DFT results

r2SCAN+rVV10 run on Rb2PbZnI6 (R3) finished: band centre from the valence band top (filled shells, Zn 3d) = -6.71 eV, electrons per atom (filled shells, I 5p) = 5.5, band centre from the valence band top (filled shells, I 5p) = -1.37 eV
r2SCAN+rVV10 run on orthorhombic SrZrO3(010)/Ag(100) interface (remark: an idealized interface; this method failed its lab check) finished: inverse interface capacitance with frozen ions = 0.1 m²/F, added equivalent oxide thickness with frozen ions = 0.0 Å
r2SCAN+rVV10 run on W2Mo3C5 (P-6m2) finished: volume = 10.3 Å³/atom
r2SCAN + spin-orbit coupling run on Cu2ZnSiSe2S2 (C2), electrons finished: Seebeck coefficient at 600 K (doping 1e+18 per cm³) = -378 μV/K, Seebeck coefficient at 600 K (doping 1e+19 per cm³) = -194 μV/K, Seebeck coefficient at 600 K (doping 1e+20 per cm³) = -94 μV/K
r2SCAN run on HfTe3Se (#40) finished: bulk modulus = 32 GPa
r2SCAN+U run on FeSbO2F2 (C2/c), at 300 K finished: median free path (heat carriers) = 30 nm, median speed (heat carriers) = 2.7 km/s, median lifetime (heat carriers) = 11 ps
r2SCAN+rVV10, corrected for spin-orbit coupling run on KBiSe2 (R-3m) finished: formation energy = -0.85 eV/atom
optB86b-vdW run on Cd2LaInSi (I4mm), on the lattice of Mg2LaInSi finished: density of states within about 0.2 eV of the Fermi level = 0.586 states/eV per atom